DFT results

| Crystal | Space group | System | Theory | Migration barrier for O by vacancies, by a learned potential [eV] |
|---|---|---|---|---|
| Sr3MgTa2O9 | P-3c1 | ion: O, by: vacancy, directions: 1 | a learned potential (on structures that it relaxed and DFT didn't) | 0.59 |